## zinc-blende GaSb, +1% biaxial strain in the (001) plane
DFT (r2SCAN) results
theoretical minimum vertical band gap: 0.221 eV
lab value: unstrained GaSb (cubic, F-43m): band gap 0.7 eV (300 K)

## Ti3Mo2Zn [P-3m1]
phonons alone in r2SCAN, at 300 K results
electron mean free path at room temperature: 2.9 nm

## Ca2AlSiH2 [R3m]
r2SCAN+rVV10 results
mass density: 2.05 g cm⁻³
energy relative to competing phases: 88 meV per atom
atomization energy per atom: 3.44 eV atom⁻¹
density of states at the Fermi level: 0.18 per eV per atom

## KAg3Te2 [P321]
hybrid DFT (HSE06) results
theoretical min. direct gap: 1.87 eV

## BaHAt [R-3m]
G0W0 with spin-orbit coupling results
theoretical bandgap energy: 3.51 eV

## K3NiF6 [R-3m]
r2SCAN+U results
atomic volume: 17.0 A^3/atom

## Sc4Ru7Ge6 [Im-3m]
PET-OMAD, Reuss's bound at 300 K, on a structure that the potential relaxed and DFT didn't results
Reuss bulk modulus at room temperature from a machine-learning interatomic potential: 159.9 GPa

## Ta3MoC2 [P3m1]
RPBE results
formation enthalpy: -0.53 eV atom⁻¹

## BaLaNi2O6 [P4/mmm]
SevenNet-0 (machine-learned potential) results
remark: without LO-TO splitting
maximum zone-center phonon frequency (no LO-TO splitting): 418 cm⁻¹

## δ-AuSn [P63/mmc]
RPBE results
theoretical bandgap energy: 0.00 eV
lab value: band gap 0 eV (B8_1, a metal, no gap)

## Na2ZnSn [P1]
DFT (r2SCAN) results
magnetic moment per atom: 0.00 μ_B/atom

## NbPO5 [P1], no spin
DFT (r2SCAN) results
formation enthalpy: -2.65 eV atom⁻¹

## Nb2FeC [P63/mmc]
DFT (r2SCAN) results
largest site-resolved magnetic moment: 2.73 Bohr magnetons
μ_0M_s: 0.44 T
absolute spin polarisation at the Fermi level: 10 %
energy change from FM to the most stable non-FM ordering: 12 meV per magnetic atom

## BaAlBO4 [Pna21]
DFT (r2SCAN) results
magnetic moment per atom: 0.00 μ_B/atom

## perovskite CeScO3
r2SCAN+U results
largest site-resolved magnetic moment: 0.93 Bohr magnetons
μ_0M_s: 0.00 T
energy change from FM to the most stable non-FM ordering: -1 meV per magnetic atom

## Bi2Cu7S7 [P3m1]
DFT (r2SCAN) results
atomic volume: 18.6 A^3/atom